Computed values

Calculations on NiCO3 [R-3c] with GGA-PBEsol (remark: not the ground state) yield a volume of the conventional unit cell (hexagonal axes, Z = 6) of 262.3 Å³. With r²SCAN, we obtain for cubic Pt2MnGa [Fm-3m, No. 225] a volume of the conventional unit cell of 236.7 Å³, a number of formula units Z of 4 and a volume per atom of 14.80 Å³. Calculations on trigonal Sc9Bi3C2N [P-3m1, No. 164] with HSE yield a volume of the conventional unit cell (Z = 1) of 278.2 Å³. Calculations on rhombohedral Sc2BiAsO6 [R3m, No. 160] with MACE-MPA-0 (machine-learned potential) yield a volume of the conventional unit cell (hexagonal axes) of 458.6 Å³ and a number of atoms in the cell of 30. With r²SCAN, we obtain for hexagonal RbZnSb [P63/mmc, No. 194] a volume of the conventional unit cell of 202.1 Å³ and a number of formula units Z of 2. Calculations on hexagonal SnGe [P63mc, No. 186] with MACE-MPA-0 (machine-learned potential) yield a volume of the conventional unit cell of 114.6 Å³ and a number of formula units Z of 2. Calculations on orthorhombic Mn2Rh3Al [Cmmm, No. 65] with r²SCAN yield a volume of the conventional unit cell (Z = 2) of 164.8 Å³ and a volume per atom of 13.73 Å³. Calculations on rhombohedral Ga3Al2PAs4 [R3m, No. 160] with HSE yield a volume of the conventional unit cell (hexagonal axes) of 672.5 Å³, a number of formula units Z of 3 and a volume per atom of 22.42 Å³. With r²SCAN, we obtain for orthorhombic CdGeAsP [I212121, No. 24] a volume of the conventional unit cell of 381.0 Å³ and a number of atoms in the cell of 16. With PET-OMat-S+D3(BJ) (machine-learned potential), we obtain for rutile germanium dioxide [P42/mnm, No. 136] a volume of the conventional unit cell (Z = 2) of 57.54 Å³ and a volume per atom of 9.591 Å³. Calculations on monoclinic La4Te3SeS3 [C2, No. 5] with vdW-DF-cx yield a volume of the conventional unit cell of 709.5 Å³ and a number of atoms in the cell of 22. With r²SCAN, we obtain for LaCo2B2 [I4/mmm] a volume of the conventional unit cell (Z = 2) of 131.9 Å³. Calculations on monoclinic Ca2Cu4Se3S [Cm, No. 8] with HSE yield a volume of the conventional unit cell of 386.2 Å³, a number of atoms in the cell of 20 and a volume per atom of 19.31 Å³. Calculations on HfNi5 [F-43m] with r²SCAN yield a volume of the conventional unit cell of 289.0 Å³ and a number of formula units Z of 4. With r²SCAN, we obtain for tetragonal TiCo2Al [P4/mmm, No. 123] a volume of the conventional unit cell of 49.11 Å³, a number of formula units Z of 1 and a volume per atom of 12.28 Å³. With r²SCAN, we obtain for Heusler VRu2Ga a volume of the conventional unit cell (16 atoms) of 213.1 Å³ and a volume per atom of 13.32 Å³. With GGA-PBE, we obtain for TiW2NbO8 [Pmmm] a volume of the conventional unit cell of 136.7 Å³ and a number of formula units Z of 1. With GGA-PBEsol, we obtain for B2 CoGa [Pm-3m] a volume of the conventional unit cell of 22.84 Å³ and a number of atoms in the cell of 2. Calculations on Mg16Sn15SiAs16P16 [C2] with HSEsol yield a volume of the conventional unit cell of 3254 Å³ and a number of formula units Z of 2. Calculations on Ca2V(PO4)(P2O7) [P21/c] with r2SCAN+U yield a volume of the conventional unit cell (68 atoms) of 800.4 Å³. With r²SCAN, we obtain for cubic Ba4Cu3TiO9 [Pm-3n, No. 223] a volume of the conventional unit cell (34 atoms) of 488.6 Å³. Calculations on SrHfSb2O8 [P-3m1] with GGA-PBEsol yield a volume of the conventional unit cell (Z = 1) of 200.9 Å³. With MS-B86bl, we obtain for triclinic Cs3KH4S2Se2 [P1, No. 1] a volume of the conventional unit cell of 424.2 Å³ and a number of formula units Z of 1. Calculations on monoclinic Cs2KRbO4Cl2 [Cm, No. 8] with BEEF-vdW yield a volume of the conventional unit cell (20 atoms) of 612.9 Å³ and a volume per atom of 30.64 Å³. Calculations on Ta3Cr5 [P4/mmm] with GGA-PBEsol yield a volume of the conventional unit cell (8 atoms) of 108.8 Å³. With r²SCAN, we obtain for tetragonal Mg2ZrRh [P4mm, No. 99] a volume of the conventional unit cell of 77.81 Å³ and a number of formula units Z of 1. With r²SCAN, we obtain for tetragonal Li2MnSiS4 [I-4, No. 82] a volume of the conventional unit cell of 320.5 Å³ and a number of atoms in the cell of 16. With r²SCAN, we obtain for monoclinic TmLuO2(O2) [P21/m, No. 11] a volume of the conventional unit cell (12 atoms) of 146.4 Å³. With r²SCAN, we obtain for Sr3Ir2O9 [R-3c] a volume of the conventional unit cell (hexagonal axes, Z = 6) of 1093 Å³ and a volume per atom of 13.01 Å³. With r²SCAN, we obtain for orthorhombic Sc3Hf2TaIr6 [Cmmm, No. 65] a volume of the conventional unit cell of 403.9 Å³ and a number of atoms in the cell of 24. Calculations on orthorhombic CeTiN2 [Pmmn, No. 59] with r²SCAN yield a volume of the conventional unit cell (8 atoms) of 104.5 Å³ and a volume per atom of 13.06 Å³. Calculations on tetragonal AuNiSn4 [P4/mmm, No. 123] with r²SCAN yield a volume of the conventional unit cell (Z = 1) of 136.0 Å³ and a volume per atom of 22.67 Å³.